crystal  space group  method  result
tetragonal Ti2AlSn intermetallic  I-4m2, #119  DFT (r2SCAN)  unit-cell volume 141.3 Å³; number of formula units Z 2; volume per atom 17.66 Å³
tetragonal barium bismuth niobium oxide (Ba2BiNbO6)  P4/mmm, #123  SevenNet-l3i5 (machine-learned potential)  unit-cell volume 163.9 Å³; number of formula units Z 1; volume per atom 16.39 Å³
tetragonal Mg3Rh2Cu intermetallic  P4/mmm, #123  DFT (r2SCAN)  unit cell volume 88.98 Å³; number of formula units Z 1
tetragonal PdTl2Br2Cl4  I4/mmm, #139  DFT (r2SCAN)  cell volume (18 atoms) 496.0 Å³; volume per atom 27.56 Å³
tetragonal potassium zirconium molybdenum oxide (K2ZrMoO6)  P4/mmm, #123  DFT (PBE)  unit cell volume (Z = 1) 136.0 Å³
tetragonal AgPH2S  P-4, #81  r2SCANh  unit cell volume (20 atoms) 385.4 Å³; volume per atom 19.27 Å³
tetragonal beryllium aluminum sulfide (BeAl2S4)  I-42m, #121  r2SCAN+rVV10  cell volume (14 atoms) 265.9 Å³; volume per atom 18.99 Å³
rhombohedral Ti3MoC3N  R3m, #160  DFT (r2SCAN)  unit-cell volume (hexagonal axes, Z = 3) 239.9 Å³